Computed values

r2SCAN shifted to the HSE06 gap gives Ra2CuWO6 (I4/mmm) a refractive index n (λ → ∞) of 2.19, an ε_inf of 4.80, a n at 589 nm of 2.28, a zero-frequency electronic birefringence Δn(0) of 0.200, a birefringence Δn at 589 nm of 0.274 and a reciprocal dispersive power of 16.
r2SCAN+U shifted to the HSE06 gap gives NaHf2VF11 (C2/m, monoclinic) a refractive index n (λ → ∞) of 1.49, an ε_inf of 2.23, a n at 589 nm of 1.50, a zero-frequency electronic birefringence Δn(0) of 0.041, a birefringence Δn at 589 nm of 0.049 and a reciprocal dispersive power of 49.
r2SCAN+rVV10 shifted to the HSE06 gap predicts that Zn2IBr3 (Pmm2, orthorhombic) has a refractive index n (λ → ∞) of 1.96, an ε_inf of 3.85, a n at 589 nm of 2.02, a zero-frequency electronic birefringence Δn(0) of 0.046, a birefringence Δn at 589 nm of 0.056 and a reciprocal dispersive power of 25.
r2SCAN shifted to the HSE06 gap predicts that potassium calcium carbonate fluoride (P-6m2, hexagonal) has a refractive index n (λ → ∞) of 1.54, an ε_inf of 2.36, a n at 589 nm of 1.55, a zero-frequency electronic birefringence Δn(0) of 0.105, a birefringence Δn at 589 nm of 0.111 and a reciprocal dispersive power of 72.
r2SCAN+rVV10 shifted to the HSE06 gap predicts that La3YTe6 (P21/c, monoclinic) has a refractive index n (λ → ∞) of 2.91, an ε_inf of 8.48, a n at 589 nm of 3.53, a zero-frequency electronic birefringence Δn(0) of 0.098, a birefringence Δn at 589 nm of 0.211 and a direct absorption onset at α = 1 μm⁻¹ of 2.14 eV.
r2SCAN shifted to the HSE06 gap gives LaGe3N5 (P212121) a refractive index n (λ → ∞) of 2.26, an ε_inf of 5.13, a n at 589 nm of 2.33, a zero-frequency electronic birefringence Δn(0) of 0.019, a birefringence Δn at 589 nm of 0.019 and a reciprocal dispersive power of 26.
r2SCAN+U shifted to the HSE06 gap gives stibivanite-2O (VSb2O5) a refractive index n (λ → ∞) of 2.09, an ε_inf of 4.35, a n at 589 nm of 2.15, a zero-frequency electronic birefringence Δn(0) of 0.030, a birefringence Δn at 589 nm of 0.028 and a reciprocal dispersive power of 24.
r2SCAN+U shifted to the HSE06 gap predicts that Fr6NiSi2O8 (P-1) has a refractive index n (λ → ∞) of 1.78, an ε_inf of 3.16, a n at 589 nm of 1.81, a zero-frequency electronic birefringence Δn(0) of 0.036, a birefringence Δn at 589 nm of 0.044 and a reciprocal dispersive power of 36.
r2SCAN+rVV10 shifted to the HSE06 gap predicts that Ga2PaCl8 (C2/m) has a refractive index n (λ → ∞) of 1.79, an ε_inf of 3.22, a n at 589 nm of 1.82, a zero-frequency electronic birefringence Δn(0) of 0.106, a birefringence Δn at 589 nm of 0.118 and a reciprocal dispersive power of 35.
r2SCAN+rVV10 shifted to the HSE06 gap predicts that C10H18Cu2N4O10 (P-1, triclinic) has a refractive index n (λ → ∞) of 1.68, an ε_inf of 2.83, a n at 589 nm of 1.71, a zero-frequency electronic birefringence Δn(0) of 0.203, a birefringence Δn at 589 nm of 0.226 and a reciprocal dispersive power of 32.
r2SCAN+U shifted to the HSE06 gap predicts that FeP3O9 (P-1) has a refractive index n (λ → ∞) of 1.69, an ε_inf of 2.84, a n at 589 nm of 1.72, a zero-frequency electronic birefringence Δn(0) of 0.079, a birefringence Δn at 589 nm of 0.097 and a reciprocal dispersive power of 27.
r2SCAN shifted to the HSE06 gap gives Ti2OsPtSb2 (I-42d, tetragonal) a refractive index n (λ → ∞) of 3.97, an ε_inf of 15.7, a n at 589 nm of 5.31, a zero-frequency electronic birefringence Δn(0) of 0.003, a birefringence Δn at 589 nm of 0.034 and a direct absorption onset at α = 1 μm⁻¹ of 1.95 eV.
r2SCAN shifted to the HSE06 gap gives Ce3Ti2N6 (I4/mmm, tetragonal) a refractive index n (λ → ∞) of 3.40, an ε_inf of 11.6, a n at 589 nm of 3.28, a zero-frequency electronic birefringence Δn(0) of 0.041, a birefringence Δn at 589 nm of 0.175 and a direct absorption onset at α = 1 μm⁻¹ of 1.28 eV.
r2SCAN shifted to the HSE06 gap gives Ba2BiNbO6 (R-3) a refractive index n (λ → ∞) of 2.26, an ε_inf of 5.10, a n at 589 nm of 2.35, a zero-frequency electronic birefringence Δn(0) of 0.019, a birefringence Δn at 589 nm of 0.014 and a reciprocal dispersive power of 17.
r2SCAN+rVV10 shifted to the HSE06 gap gives C28H18Br4CuF2N2O2 (C2) a refractive index n (λ → ∞) of 1.83, an ε_inf of 3.36, a n at 589 nm of 1.89, a zero-frequency electronic birefringence Δn(0) of 0.302, a birefringence Δn at 589 nm of 0.353 and a reciprocal dispersive power of 17.
r2SCAN shifted to the HSE06 gap gives K2SmMoO4(PO4) (Ibca, orthorhombic) a refractive index n (λ → ∞) of 1.72, an ε_inf of 2.95, a n at 589 nm of 1.74, a zero-frequency electronic birefringence Δn(0) of 0.035, a birefringence Δn at 589 nm of 0.037 and a reciprocal dispersive power of 42.
r2SCAN+rVV10 shifted to the HSE06 gap gives CsBi2Cl7 (Cmmm, orthorhombic) a refractive index n (λ → ∞) of 2.09, an ε_inf of 4.37, a n at 589 nm of 2.23, a zero-frequency electronic birefringence Δn(0) of 0.097, a birefringence Δn at 589 nm of 0.203 and a reciprocal dispersive power of 8.5.
r2SCAN+rVV10 shifted to the HSE06 gap gives RbAgUSe3 (Cmcm) a refractive index n (λ → ∞) of 2.40, an ε_inf of 5.75, a n at 589 nm of 2.64, a zero-frequency electronic birefringence Δn(0) of 0.268, a birefringence Δn at 589 nm of 0.466 and a direct absorption onset at α = 1 μm⁻¹ of 2.22 eV.
r2SCAN shifted to the HSE06 gap gives Zr2Ni2InSb (Pm, monoclinic) a refractive index n (λ → ∞) of 4.76, an ε_inf of 22.7, a n at 589 nm of 4.51, a zero-frequency electronic birefringence Δn(0) of 0.037, a birefringence Δn at 589 nm of 0.190 and a direct absorption onset at α = 1 μm⁻¹ of 0.52 eV.
r2SCAN+U shifted to the HSE06 gap predicts that Mg3Cr2O8 (C2221, orthorhombic) has a refractive index n (λ → ∞) of 2.23, an ε_inf of 4.98, a n at 589 nm of 3.51, a zero-frequency electronic birefringence Δn(0) of 0.032, a birefringence Δn at 589 nm of 0.734 and a direct absorption onset at α = 1 μm⁻¹ of 2.13 eV.
r2SCAN shifted to the HSE06 gap gives LaTaPt2Sn2 (Pmn21, orthorhombic) a refractive index n (λ → ∞) of 4.34, an ε_inf of 18.8, a n at 589 nm of 5.50, a zero-frequency electronic birefringence Δn(0) of 0.145, a birefringence Δn at 589 nm of 0.542 and a direct absorption onset at α = 1 μm⁻¹ of 1.17 eV.
r2SCAN shifted to the HSE06 gap gives Ag2Zn(SCN)4 (C2/c, monoclinic) a refractive index n (λ → ∞) of 1.93, an ε_inf of 3.71, a n at 589 nm of 1.99, a zero-frequency electronic birefringence Δn(0) of 0.345, a birefringence Δn at 589 nm of 0.390 and a reciprocal dispersive power of 21.
r2SCAN+rVV10 shifted to the HSE06 gap gives C28H34N4O4 (P-1, triclinic) a refractive index n (λ → ∞) of 1.78, an ε_inf of 3.17, a n at 589 nm of 1.86, a zero-frequency electronic birefringence Δn(0) of 0.471, a birefringence Δn at 589 nm of 0.627 and a direct absorption onset at α = 1 μm⁻¹ of 3.39 eV.
As measured, SrZnF4 (I41/a) has a refractive index of 1.455 (at 589 nm, mean index of uniaxial crystal). r2SCAN shifted to the HSE06 gap predicts that SrZnF4 (I4/mcm) has a refractive index n (λ → ∞) of 1.47, an ε_inf of 2.17, a n at 589 nm of 1.48, a zero-frequency electronic birefringence Δn(0) of 0.006, a birefringence Δn at 589 nm of 0.006 and a reciprocal dispersive power of 94.